Simulation summary

We ran DFT-r2SCAN on the (100) surface of Fe7Al12 (P-1) and found that its work function is 4.17 eV. We ran DFT-r2SCAN on Zr₃RuOs₂B₃(101) surface (Pmma) and found that its work function is 3.84 eV.